r2SCAN run on trigonal Cs₃TlSe₂O₆ [P3̄m1] finished: hole eff. mass (ab plane) = 0.75 m₀, hole effective mass along [001] = 1.2 m₀
r2SCAN+U+rVV10 run on rhombohedral MnAg₂SrCl₆ [R3̄] finished: hole eff. mass (ab plane) = 5.0 m₀, hole effective mass along [001] = 36 m₀
r2SCAN+U run on monoclinic BaVAs₂O₈ [C2/m] finished: hole mass along the b-axis = 3.5 m₀, effective hole mass along the ab-plane normal = 4.6 m₀, hole effective mass along a = 10 m₀
r2SCAN+rVV10 run on tetragonal MgK₃Cl₅ [I4/mcm] finished: hole eff. mass (ab plane) = 4.4 m₀, hole effective mass along [001] = 4.0 m₀
r2SCAN+rVV10 run on orthorhombic CuCaK₂Cl₅ [Cmc2₁] finished: hole effective mass along a = 1.2 m₀, hole effective mass along [001] = 8.5 m₀
r2SCAN+rVV10 run on monoclinic ThCaTl₂Se₄ [P2/m] finished: effective hole mass along the ab-plane normal = 0.23 m₀, hole mass along the b-axis = 0.57 m₀, hole effective mass along a = 0.71 m₀
r2SCAN+rVV10 run on orthorhombic AlAgLa₂Te₅ [Cmc2₁] finished: hole effective mass along [001] = 0.64 m₀, hole effective mass along a = 0.91 m₀, hole mass along the b-axis = 2.2 m₀
r2SCAN+rVV10 run on YCl4 [C2/m] finished: hole effective mass along a = 22 m₀
r2SCAN run on monoclinic Ti₃K₄S₁₄ [C2/c] finished: hole effective mass at 16° from the normal to the bc plane = 0.48 m₀, effective mass of holes at 16° to the c-axis = 4.0 m₀, hole mass along the b-axis = 9.3 m₀
r2SCAN+rVV10 run on HgI3 [C2] finished: effective mass of holes at 4° to the c-axis = 0.78 m₀, hole effective mass at 4° from the normal to the bc plane = 2.2 m₀, hole mass along the b-axis = 4.2 m₀
r2SCAN run on orthorhombic Pu₂LiNaS₄ [Cmcm] finished: hole effective mass along a = 7.1 m₀
r2SCAN+U+rVV10 run on rhombohedral MnMg₃Br₈ [R3̄m] finished: hole eff. mass (ab plane) = 1.4 m₀, hole effective mass along [001] = 2.0 m₀
r2SCAN run on tetragonal AmBiO₂Cl₂ [P4mm] finished: hole eff. mass (ab plane) = 6.9 m₀, hole effective mass along [001] = 26 m₀
r2SCAN run on orthorhombic LiNaB₄O₇ [Fdd2] finished: hole mass along the b-axis = 5.6 m₀, hole effective mass along a = 6.9 m₀, hole effective mass along [001] = 22 m₀
r2SCAN run on rhombohedral SrSiH₆ [R3̄m] finished: hole eff. mass (ab plane) = 2.0 m₀, hole effective mass along [001] = 0.82 m₀
r2SCAN+rVV10 run on monoclinic SnTiNa₂Cl₈ [P2/m] finished: hole mass along the b-axis = 0.21 m₀, m_h* along [101] = 0.42 m₀
r2SCAN run on tetragonal NH₄KI₂ [I4₁/amd] finished: hole eff. mass (ab plane) = 2.6 m₀, hole effective mass along [001] = 2.9 m₀
r2SCAN+rVV10 run on NaInSn2F8 [P2/m] finished: effective hole mass along the ab-plane normal = 3.5 m₀, hole mass along the b-axis = 5.5 m₀, hole effective mass along a = 14 m₀
r2SCAN+rVV10 run on tetragonal Ra₂PoSe₂ [I4/mmm] finished: hole eff. mass (ab plane) = 0.46 m₀, hole effective mass along [001] = 3.2 m₀
r2SCAN+U+rVV10 run on monoclinic VSr₂Cl₆ [P2₁/c] finished: effective mass of holes at 10° to the c-axis = 6.7 m₀, hole mass along the b-axis = 9.0 m₀, hole effective mass at 10° from the normal to the bc plane = 28 m₀
r2SCAN+rVV10 run on triclinic C₁₂H₁₁BrO₄ [P1̄] finished: m_h* (7° from a) = 1.9 m₀, effective hole mass along a direction tilted 11° from the normal to the a–b plane = 12 m₀, hole effective mass at 6° from the normal to the ac plane = 27 m₀
r2SCAN run on hexagonal CaKBO₃ [P6₃/mmc] finished: hole eff. mass (ab plane) = 1.3 m₀, hole effective mass along [001] = 11 m₀
r2SCAN+U run on orthorhombic V₂Mn₃O₈ finished: hole effective mass along a = 2.3 m₀, hole effective mass along [001] = 5.2 m₀
r2SCAN run on monoclinic ZnHgS₂ [Cm] finished: hole mass along the b-axis = 0.27 m₀, effective hole mass along a direction tilted 21° from the normal to the a–b plane = 0.88 m₀, m_h* (21° from a) = 2.5 m₀